First-principles data

Within r2SCAN with HSE06 band edges, Cd vacancy in Mg2CdZnS4 (I-42m) (in the growth that favours it most) is found to have an energy of formation for net charge +4 with the electron chemical potential at the VBM of 1.34 eV, an energy of formation for net charge +3 with the electron chemical potential at the VBM of 1.25 eV, an energy of formation for net charge +2 with the electron chemical potential at the VBM of 1.10 eV, an energy of formation for net charge 0 with the electron chemical potential at the VBM of 3.03 eV, an energy of formation for net charge -1 with the electron chemical potential at the VBM of 3.80 eV and an energy of formation for net charge -2 with the electron chemical potential at the VBM of 5.71 eV.
Within r2SCAN+rVV10, orthorhombic Ni2Se3 (Pmmn, orthorhombic) is found to have a formation energy of -0.2 eV per atom.
Within r2SCAN, tetragonal SrHfN2 (P4/nmm, tetragonal) is found to have an energy above the ground-state hull of 0.0 meV per atom, an energy of cohesion of 6.05 eV per atom, a mass density of 7.33 g/cm³ and a formation energy per atom including spin-orbit coupling of -1.615 eV per atom.
Within r2SCAN + spin-orbit coupling, orthorhombic Ta4FeC2 (Cmcm, orthorhombic) is found to have an anisotropy constant K of 1.26 MJ/m³, a MAE of 0.73 meV per magnetic atom and a net spin magnetization of 0.17 T.